Calculated properties

[rev-vdW-DF2] orthorhombic Cs2 S3 Ti1 (Cmcm, orthorhombic): ΔEf = -1.50 eV per atom